{"compound": "Ba2CdSeO6", "space_group": "Fm-3m", "method": "HSEsol", "unit cell volume (Z = 4) [Å³]": 528.4}
{"compound": "InGa3As4", "space_group": "Pm", "method": "GGA-PBEsol", "unit cell volume [Å³]": 191.8, "number of atoms in the cell": 8}
{"compound": "In4P3Sb", "space_group": "R3m", "method": "GFN1-xTB (tight binding)", "conventional cell volume (hexagonal axes) [Å³]": 677.9, "number of atoms in the cell": 24}
{"compound": "YTiPd6", "space_group": "Pmm2", "method": "SevenNet-l3i5 (machine-learned potential)", "cell volume (8 atoms) [Å³]": 133.3}
{"compound": "NaLiPd3O4", "space_group": "Imm2", "method": "r²SCAN", "unit-cell volume [Å³]": 213.4, "number of atoms in the cell": 18}
{"compound": "K3Sm2ErTe6", "space_group": "C2/m", "method": "r²SCAN+rVV10", "unit cell volume (Z = 2) [Å³]": 850.6}
{"compound": "Pd2Al", "space_group": "I4/mcm", "method": "GGA-PBEsol", "cell volume [Å³]": 175.2, "number of atoms in the cell": 12}
{"compound": "MoSSe", "space_group": "P-3m1", "method": "PBE+D3(BJ)", "unit cell volume (Z = 2) [Å³]": 110.9}
{"compound": "In3TaSe4", "space_group": "I-43m", "method": "r²SCAN+rVV10", "unit cell volume [Å³]": 471.2, "number of formula units Z": 2}
{"compound": "silver cyanide", "space_group": "R3m", "method": "DFT-LDA", "remark": "doubtful: it relaxed to a cell whose proportions differ from the given one's by over 8%", "volume of the conventional unit cell (hexagonal axes, Z = 3) [Å³]": 136.7, "volume per atom [Å³]": 15.18}
{"compound": "In3GaP2As2", "space_group": "Amm2", "method": "GGA-PBEsol", "volume of the conventional unit cell [Å³]": 405.8, "number of atoms in the cell": 16}
{"compound": "LaRuNiAs2", "space_group": "P4/nmm", "method": "GGA-PBEsol", "unit-cell volume (Z = 2) [Å³]": 171.4, "volume per atom [Å³]": 17.14}
{"compound": "Sr3MnAsF5", "space_group": "R-3m", "method": "r²SCAN+U", "unit-cell volume (hexagonal axes) [Å³]": 1106, "number of formula units Z": 6}
{"compound": "SrCa(TeO3)2", "space_group": "P2_1/c", "method": "r²SCAN", "cell volume [Å³]": 324.6, "number of atoms in the cell": 20}
{"compound": "CsPbBr3", "space_group": "P4/mbm", "method": "r²SCAN", "unit-cell volume (Z = 2) [Å³]": 407.7}
{"compound": "Ga5N2AsSb2", "space_group": "Cm", "method": "r²SCAN", "volume of the unit cell (20 atoms) [Å³]": 387.6}
{"compound": "Mn2OTe", "space_group": "R-3m", "method": "GGA-PBEsol", "volume of the conventional unit cell (hexagonal axes) [Å³]": 180.6, "number of atoms in the cell": 12, "volume per atom [Å³]": 15.05}
{"compound": "B2 PdCu", "method": "GGA-PBEsol", "volume of the conventional unit cell (2 atoms) [Å³]": 25.98}
{"compound": "TiMoHf2", "space_group": "Fm-3m", "method": "PET-OMat-S (machine-learned potential)", "cell volume V (16 atoms) [Å³]": 303.7}
{"compound": "BOF", "space_group": "Pnma", "method": "r²SCAN", "volume of the conventional unit cell (Z = 4) [Å³]": 132.6}
{"compound": "Ag2Bi2SeS3", "space_group": "R-3m", "method": "r²SCAN+D4", "volume of the conventional unit cell (hexagonal axes) [Å³]": 1086, "number of atoms in the cell": 48, "volume per atom [Å³]": 22.62}
{"compound": "CrMn3P4", "space_group": "Pm", "method": "GGA-PBEsol", "unit cell volume (Z = 1) [Å³]": 90.90}
{"compound": "LiCuSe", "space_group": "P4/nmm", "method": "r²SCAN", "volume of the unit cell [Å³]": 99.36, "number of atoms in the cell": 6}
{"compound": "V2OS3", "space_group": "C2/m", "method": "r²SCAN+rVV10", "unit-cell volume [Å³]": 2297, "number of formula units Z": 24, "volume per atom [Å³]": 15.95}